monoclinic strontium magnesium phosphide (Sr2Mg2P3) [C2/m]; r2SCAN with spin–orbit coupling (remark: The undoped crystal's own electrons and holes change the coefficient by 10 μV/K or more up to 10¹⁹ per cm³ at 900 K, and the second set's often at heavier doping and lower temperature too. Those values hang on the gap, and on giving electrons and holes the same relaxation time. r2SCAN usually makes a gap too narrow. HSE06 gives these bands a gap of 1.10 eV); largest principal value of the undoped σ/τ tensor at 600 K 0.0093 ×10¹⁸ per Ω m s; largest principal value of the undoped σ/τ tensor at 900 K 0.18 ×10¹⁸ per Ω m s; undoped conductivity-to-relaxation-time ratio in the second most conductive principal direction at 600 K 0.0028 ×10¹⁸ per Ω m s; undoped conductivity-to-relaxation-time ratio in the second most conductive principal direction at 900 K 0.050 ×10¹⁸ per Ω m s; electrical conductivity divided by relaxation time (undoped, third-best conducting axis, 600 K) 0.00084 ×10¹⁸ per Ω m s; electrical conductivity divided by relaxation time (undoped, third-best conducting axis, 900 K) 0.014 ×10¹⁸ per Ω m s
cubic tantalum ruthenium arsenide (TaRuAs) [F-43m]; HSE06 with spin–orbit coupling; intrinsic σ/τ at 900 K 0.0049 ×10¹⁸ per Ω m s
BaTeSe [Imm2]; HSE06 with spin–orbit coupling; intrinsic σ/τ at room temperature 240 ×10¹⁸ per Ω m s; intrinsic σ/τ at 600 K 240 ×10¹⁸ per Ω m s; intrinsic σ/τ at 900 K 230 ×10¹⁸ per Ω m s
NiAs-type MgTe [P6_3/mmc]; HSE06 with spin–orbit coupling; intrinsic a-axis conductivity normalised by the relaxation time τ at 600 K 2.4e-05 ×10¹⁸ per Ω m s; intrinsic a-axis conductivity normalised by the relaxation time τ at 900 K 0.0027 ×10¹⁸ per Ω m s; undoped electrical conductivity over relaxation time along the c axis at 600 K 4.5e-05 ×10¹⁸ per Ω m s; undoped electrical conductivity over relaxation time along the c axis at 900 K 0.0045 ×10¹⁸ per Ω m s
tetradymite (Bi2Te2S) [R-3m]; r2SCAN with spin–orbit coupling (remark: The undoped crystal's own electrons and holes change the coefficient by 10 μV/K or more up to 10¹⁸ per cm³ at 300 K, up to 10¹⁹ at 600 K and up to 10²⁰ at 900 K, and the second set's often at heavier doping and lower temperature too. Those values, of which some even have their sign reversed, hang on the gap, and on giving electrons and holes the same relaxation time. r2SCAN usually makes a gap too narrow. HSE06 gives these bands a gap of 0.18 eV); intrinsic a-axis conductivity normalised by the relaxation time τ at room temperature 0.067 ×10¹⁸ per Ω m s; intrinsic a-axis conductivity normalised by the relaxation time τ at 600 K 1.1 ×10¹⁸ per Ω m s; intrinsic a-axis conductivity normalised by the relaxation time τ at 900 K 3.4 ×10¹⁸ per Ω m s; undoped electrical conductivity over relaxation time along the c axis at room temperature 0.012 ×10¹⁸ per Ω m s; undoped electrical conductivity over relaxation time along the c axis at 900 K 0.62 ×10¹⁸ per Ω m s
rhombohedral TeSe2 [R-3m]; r2SCAN with spin–orbit coupling (remark: The undoped crystal's own electrons and holes change the coefficient by 10 μV/K or more up to 10¹⁹ per cm³ at 300 K, up to 10²⁰ at 600 K and up to 10²⁰ at 900 K, and the second set's often at heavier doping and lower temperature too. Those values, of which some even have their sign reversed, hang on the gap, and on giving electrons and holes the same relaxation time. r2SCAN usually makes a gap too narrow. HSE06 gives these bands a gap of 0.21 eV); intrinsic σ/τ at room temperature 0.21 ×10¹⁸ per Ω m s; intrinsic σ/τ at 600 K 1.3 ×10¹⁸ per Ω m s; intrinsic σ/τ at 900 K 3.1 ×10¹⁸ per Ω m s
tetragonal intermetallic Ba5Sn3 [I4/mcm]; HSE06 with spin–orbit coupling; intrinsic σ/τ at room temperature 7.8 ×10¹⁸ per Ω m s; intrinsic σ/τ at 600 K 11 ×10¹⁸ per Ω m s; intrinsic σ/τ at 900 K 15 ×10¹⁸ per Ω m s
HgIn2Se4 [I-4]; HSE06 with spin–orbit coupling; intrinsic a-axis conductivity normalised by the relaxation time τ at 900 K 0.0012 ×10¹⁸ per Ω m s; undoped electrical conductivity over relaxation time along the c axis at 900 K 0.00091 ×10¹⁸ per Ω m s
rhombohedral Bi2Ge3Se6 [R3m]; r2SCAN with spin–orbit coupling (remark: The undoped crystal's own electrons and holes change the coefficient by 10 μV/K or more up to 10²⁰ per cm³ at 300 K, up to 10²¹ at 600 K and up to 10²¹ at 900 K, and the second set's often at heavier doping and lower temperature too. Those values, of which some even have their sign reversed, hang on the overlap, and on giving electrons and holes the same relaxation time. r2SCAN can close a real gap. HSE06 gives these bands no gap); intrinsic σ/τ at room temperature 34 ×10¹⁸ per Ω m s; intrinsic σ/τ at 600 K 33 ×10¹⁸ per Ω m s; intrinsic σ/τ at 900 K 33 ×10¹⁸ per Ω m s
monoclinic Sr2Sb2O2S3 [C2/m]; HSE06 with spin–orbit coupling; largest principal value of the undoped σ/τ tensor at 900 K 0.00073 ×10¹⁸ per Ω m s; undoped conductivity-to-relaxation-time ratio in the second most conductive principal direction at 900 K 0.00047 ×10¹⁸ per Ω m s; electrical conductivity divided by relaxation time (undoped, third-best conducting axis, 900 K) 4.8e-05 ×10¹⁸ per Ω m s
hexagonal calcium cadmium germanide (CaCdGe) [P-62m]; r2SCAN with spin–orbit coupling (remark: The undoped crystal's own electrons and holes change the coefficient by 10 μV/K or more up to 10²⁰ per cm³ at 300 K, up to 10²⁰ at 600 K and up to 10²⁰ at 900 K, and the second set's often at heavier doping and lower temperature too. Those values, of which some even have their sign reversed, hang on the overlap, and on giving electrons and holes the same relaxation time. r2SCAN can close a real gap. HSE06 gives these bands no gap); intrinsic a-axis conductivity normalised by the relaxation time τ at room temperature 12 ×10¹⁸ per Ω m s; intrinsic a-axis conductivity normalised by the relaxation time τ at 600 K 16 ×10¹⁸ per Ω m s; intrinsic a-axis conductivity normalised by the relaxation time τ at 900 K 22 ×10¹⁸ per Ω m s; undoped electrical conductivity over relaxation time along the c axis at room temperature 25 ×10¹⁸ per Ω m s; undoped electrical conductivity over relaxation time along the c axis at 600 K 29 ×10¹⁸ per Ω m s; undoped electrical conductivity over relaxation time along the c axis at 900 K 35 ×10¹⁸ per Ω m s
orthorhombic bismuth magnesium oxide (BiMgO3) [Pnma]; r2SCAN with spin–orbit coupling (remark: The undoped crystal's own electrons and holes change the coefficient by 10 μV/K or more up to 10²¹ per cm³ at 300 K, up to 10²¹ at 600 K and up to 10²¹ at 900 K, and the second set's often at heavier doping and lower temperature too. Those values hang on the overlap, and on giving electrons and holes the same relaxation time. r2SCAN can close a real gap. HSE06 gives these bands no gap); intrinsic a-axis conductivity normalised by the relaxation time τ at room temperature 76 ×10¹⁸ per Ω m s; intrinsic a-axis conductivity normalised by the relaxation time τ at 600 K 96 ×10¹⁸ per Ω m s; intrinsic a-axis conductivity normalised by the relaxation time τ at 900 K 100 ×10¹⁸ per Ω m s; intrinsic b-axis conductivity per unit relaxation time (σ_b/τ) at room temperature 29 ×10¹⁸ per Ω m s; intrinsic b-axis conductivity per unit relaxation time (σ_b/τ) at T = 600 K 34 ×10¹⁸ per Ω m s; intrinsic b-axis conductivity per unit relaxation time (σ_b/τ) at T = 900 K 38 ×10¹⁸ per Ω m s
rhombohedral Bi2Ge3Te6 [R3m]; HSE06 with spin–orbit coupling; intrinsic σ/τ at room temperature 8.9 ×10¹⁸ per Ω m s; intrinsic σ/τ at 600 K 16 ×10¹⁸ per Ω m s; intrinsic σ/τ at 900 K 21 ×10¹⁸ per Ω m s
hexagonal ordered In0.25Al0.75Te [P6_3mc]; r2SCAN with spin–orbit coupling (remark: The undoped crystal's own electrons and holes change the coefficient by 10 μV/K or more up to 10¹⁸ per cm³ at 900 K, and the second set's often at heavier doping and lower temperature too. Those values hang on the gap, and on giving electrons and holes the same relaxation time. r2SCAN usually makes a gap too narrow. HSE06 gives these bands a gap of 1.27 eV); intrinsic a-axis conductivity normalised by the relaxation time τ at 900 K 0.021 ×10¹⁸ per Ω m s
C15 CuBe2; r2SCAN with spin–orbit coupling (remark: The undoped crystal's own electrons and holes change the coefficient by 10 μV/K or more up to 10²¹ per cm³ at 300 K, up to 10²¹ at 600 K and up to 10²¹ at 900 K, and the second set's often at heavier doping and lower temperature too. Those values, of which some even have their sign reversed, hang on the overlap, and on giving electrons and holes the same relaxation time. r2SCAN can close a real gap); intrinsic σ/τ at room temperature 710 ×10¹⁸ per Ω m s; intrinsic σ/τ at 600 K 710 ×10¹⁸ per Ω m s; intrinsic σ/τ at 900 K 710 ×10¹⁸ per Ω m s
Ba3Si4 [P42/mnm]; HSE06 with spin–orbit coupling; intrinsic a-axis conductivity normalised by the relaxation time τ at room temperature 0.0055 ×10¹⁸ per Ω m s; intrinsic a-axis conductivity normalised by the relaxation time τ at 600 K 0.33 ×10¹⁸ per Ω m s; intrinsic a-axis conductivity normalised by the relaxation time τ at 900 K 1.7 ×10¹⁸ per Ω m s; undoped electrical conductivity over relaxation time along the c axis at 600 K 0.18 ×10¹⁸ per Ω m s; undoped electrical conductivity over relaxation time along the c axis at 900 K 0.98 ×10¹⁸ per Ω m s
trigonal Ca3TeS2 [P-3m1]; r2SCAN with spin–orbit coupling; intrinsic a-axis conductivity normalised by the relaxation time τ at 900 K 0.0026 ×10¹⁸ per Ω m s; undoped electrical conductivity over relaxation time along the c axis at 900 K 0.0014 ×10¹⁸ per Ω m s
monoclinic osmium germanide (OsGe2) [C2/m]; HSE06 with spin–orbit coupling; largest principal value of the undoped σ/τ tensor at room temperature 0.12 ×10¹⁸ per Ω m s; largest principal value of the undoped σ/τ tensor at 600 K 2.3 ×10¹⁸ per Ω m s; largest principal value of the undoped σ/τ tensor at 900 K 7.8 ×10¹⁸ per Ω m s; undoped conductivity-to-relaxation-time ratio in the second most conductive principal direction at room temperature 0.044 ×10¹⁸ per Ω m s; undoped conductivity-to-relaxation-time ratio in the second most conductive principal direction at 600 K 0.95 ×10¹⁸ per Ω m s; undoped conductivity-to-relaxation-time ratio in the second most conductive principal direction at 900 K 3.4 ×10¹⁸ per Ω m s
Cu2ZnSnSe4 [I-42m]; r2SCAN with spin–orbit coupling (remark: The undoped crystal's own electrons and holes change the coefficient by 10 μV/K or more up to 10¹⁹ per cm³ at 300 K, up to 10²⁰ at 600 K and up to 10²⁰ at 900 K, and the second set's often at heavier doping and lower temperature too. Those values, of which some even have their sign reversed, hang on the gap, and on giving electrons and holes the same relaxation time. r2SCAN usually makes a gap too narrow. HSE06 gives these bands a gap of 0.57 eV); intrinsic a-axis conductivity normalised by the relaxation time τ at room temperature 0.62 ×10¹⁸ per Ω m s; intrinsic a-axis conductivity normalised by the relaxation time τ at 600 K 2.0 ×10¹⁸ per Ω m s; intrinsic a-axis conductivity normalised by the relaxation time τ at 900 K 4.6 ×10¹⁸ per Ω m s; undoped electrical conductivity over relaxation time along the c axis at room temperature 0.51 ×10¹⁸ per Ω m s; undoped electrical conductivity over relaxation time along the c axis at 600 K 1.7 ×10¹⁸ per Ω m s; undoped electrical conductivity over relaxation time along the c axis at 900 K 3.6 ×10¹⁸ per Ω m s
orthorhombic Ca3SiO [Imma]; HSE06 with spin–orbit coupling; undoped electrical conductivity over relaxation time along the c axis at room temperature 1.9e-05 ×10¹⁸ per Ω m s; undoped electrical conductivity over relaxation time along the c axis at 600 K 0.018 ×10¹⁸ per Ω m s; undoped electrical conductivity over relaxation time along the c axis at 900 K 0.23 ×10¹⁸ per Ω m s
tetragonal tungsten oxide (WO3) [P4/nmm]; r2SCAN with spin–orbit coupling (remark: The undoped crystal's own electrons and holes change the coefficient by 10 μV/K or more up to 10¹⁸ per cm³ at 600 K and up to 10¹⁹ at 900 K, and the second set's often at heavier doping and lower temperature too. Those values, of which some even have their sign reversed, hang on the gap, and on giving electrons and holes the same relaxation time. r2SCAN usually makes a gap too narrow. HSE06 gives these bands a gap of 1.70 eV); intrinsic a-axis conductivity normalised by the relaxation time τ at 600 K 0.0058 ×10¹⁸ per Ω m s; intrinsic a-axis conductivity normalised by the relaxation time τ at 900 K 0.16 ×10¹⁸ per Ω m s; undoped electrical conductivity over relaxation time along the c axis at 600 K 1e-05 ×10¹⁸ per Ω m s; undoped electrical conductivity over relaxation time along the c axis at 900 K 0.00060 ×10¹⁸ per Ω m s
chalcopyrite CdGeAs2; HSE06 with spin–orbit coupling; intrinsic a-axis conductivity normalised by the relaxation time τ at room temperature 2e-05 ×10¹⁸ per Ω m s; intrinsic a-axis conductivity normalised by the relaxation time τ at 600 K 0.011 ×10¹⁸ per Ω m s; intrinsic a-axis conductivity normalised by the relaxation time τ at 900 K 0.12 ×10¹⁸ per Ω m s; undoped electrical conductivity over relaxation time along the c axis at room temperature 3e-05 ×10¹⁸ per Ω m s; undoped electrical conductivity over relaxation time along the c axis at 600 K 0.014 ×10¹⁸ per Ω m s; undoped electrical conductivity over relaxation time along the c axis at 900 K 0.15 ×10¹⁸ per Ω m s
GaAl2Sb3 [Cc]; r2SCAN with spin–orbit coupling (remark: The undoped crystal's own electrons and holes change the coefficient by 10 μV/K or more up to 10¹⁸ per cm³ at 900 K, and the second set's often at heavier doping and lower temperature too. Those values hang on the gap, and on giving electrons and holes the same relaxation time. r2SCAN usually makes a gap too narrow. HSE06 gives these bands a gap of 1.35 eV); intrinsic σ/τ at 600 K 0.00029 ×10¹⁸ per Ω m s; intrinsic σ/τ at 900 K 0.018 ×10¹⁸ per Ω m s
monoclinic Cu2CdSnSeS3 [Cm]; r2SCAN with spin–orbit coupling (remark: The undoped crystal's own electrons and holes change the coefficient by 10 μV/K or more up to 10¹⁸ per cm³ at 300 K, up to 10¹⁹ at 600 K and up to 10²⁰ at 900 K, and the second set's often at heavier doping and lower temperature too. Those values, of which some even have their sign reversed, hang on the gap, and on giving electrons and holes the same relaxation time. r2SCAN usually makes a gap too narrow. HSE06 gives these bands a gap of 0.97 eV); electrical conductivity divided by relaxation time (undoped, third-best conducting axis, 300 K) 0.023 ×10¹⁸ per Ω m s; electrical conductivity divided by relaxation time (undoped, third-best conducting axis, 600 K) 0.48 ×10¹⁸ per Ω m s; electrical conductivity divided by relaxation time (undoped, third-best conducting axis, 900 K) 1.5 ×10¹⁸ per Ω m s
tetragonal lanthanum silver fluoride (LaAg5F8) [I-4m2]; r2SCAN with spin–orbit coupling (remark: The undoped crystal's own electrons and holes change the coefficient by 10 μV/K or more up to 10¹⁹ per cm³ at 900 K, and the second set's often at heavier doping and lower temperature too. Those values hang on the gap, and on giving electrons and holes the same relaxation time. r2SCAN usually makes a gap too narrow. HSE06 gives these bands a gap of 2.62 eV; The holes are so heavy that they may hop rather than move in bands, which the calculation assumes); intrinsic a-axis conductivity normalised by the relaxation time τ at 900 K 0.0076 ×10¹⁸ per Ω m s; undoped electrical conductivity over relaxation time along the c axis at 900 K 0.0095 ×10¹⁸ per Ω m s
orthorhombic Ag5(PO4)F2 [Amm2]; r2SCAN with spin–orbit coupling (remark: The undoped crystal's own electrons and holes change the coefficient by 10 μV/K or more up to 10¹⁸ per cm³ at 300 K, up to 10¹⁹ at 600 K and up to 10²⁰ at 900 K, and the second set's often at heavier doping and lower temperature too. Those values, of which some even have their sign reversed, hang on the gap, and on giving electrons and holes the same relaxation time. r2SCAN usually makes a gap too narrow. HSE06 gives these bands a gap of 1.47 eV); undoped electrical conductivity over relaxation time along the c axis at room temperature 0.0029 ×10¹⁸ per Ω m s; undoped electrical conductivity over relaxation time along the c axis at 600 K 0.23 ×10¹⁸ per Ω m s; undoped electrical conductivity over relaxation time along the c axis at 900 K 1.2 ×10¹⁸ per Ω m s
Ta2NiSe7 [C2/m]; r2SCAN with spin–orbit coupling (remark: The undoped crystal's own electrons and holes change the coefficient by 10 μV/K or more up to 10²⁰ per cm³ at 300 K, up to 10²¹ at 600 K and up to 10²¹ at 900 K, and the second set's often at heavier doping and lower temperature too. Those values, of which some even have their sign reversed, hang on the overlap, and on giving electrons and holes the same relaxation time. r2SCAN can close a real gap. HSE06 gives these bands no gap); largest principal value of the undoped σ/τ tensor at room temperature 38 ×10¹⁸ per Ω m s; largest principal value of the undoped σ/τ tensor at 600 K 42 ×10¹⁸ per Ω m s; largest principal value of the undoped σ/τ tensor at 900 K 48 ×10¹⁸ per Ω m s; undoped conductivity-to-relaxation-time ratio in the second most conductive principal direction at room temperature 12 ×10¹⁸ per Ω m s; undoped conductivity-to-relaxation-time ratio in the second most conductive principal direction at 600 K 11 ×10¹⁸ per Ω m s; undoped conductivity-to-relaxation-time ratio in the second most conductive principal direction at 900 K 11 ×10¹⁸ per Ω m s
Ga2GeS [I-42d]; HSE06 with spin–orbit coupling; intrinsic σ/τ at 900 K 0.00059 ×10¹⁸ per Ω m s
cubic Si3As4 [P-43m]; HSE06 with spin–orbit coupling; intrinsic σ/τ at 600 K 0.0021 ×10¹⁸ per Ω m s; intrinsic σ/τ at 900 K 0.074 ×10¹⁸ per Ω m s
tetragonal La2Ti2O5S2 [I4/mmm]; HSE06 with spin–orbit coupling; intrinsic σ/τ at 900 K 3.5e-05 ×10¹⁸ per Ω m s
orthorhombic potassium copper phosphide (K2CuP) [Cmcm]; r2SCAN with spin–orbit coupling (remark: The undoped crystal's own electrons and holes change the coefficient by 10 μV/K or more up to 10¹⁸ per cm³ at 900 K, and the second set's often at heavier doping and lower temperature too. Those values hang on the gap, and on giving electrons and holes the same relaxation time. r2SCAN usually makes a gap too narrow. HSE06 gives these bands a gap of 1.88 eV); intrinsic σ/τ at 900 K 0.0034 ×10¹⁸ per Ω m s
monoclinic Zr2TiNi2Pd2As4 [Pm]; r2SCAN with spin–orbit coupling (remark: The undoped crystal's own electrons and holes change the coefficient by 10 μV/K or more up to 10²⁰ per cm³ at 300 K, up to 10²¹ at 600 K and up to 10²¹ at 900 K, and the second set's often at heavier doping and lower temperature too. Those values, of which some even have their sign reversed, hang on the overlap, and on giving electrons and holes the same relaxation time. r2SCAN can close a real gap. HSE06 gives these bands no gap); intrinsic σ/τ at room temperature 14 ×10¹⁸ per Ω m s; intrinsic σ/τ at 600 K 19 ×10¹⁸ per Ω m s; intrinsic σ/τ at 900 K 23 ×10¹⁸ per Ω m s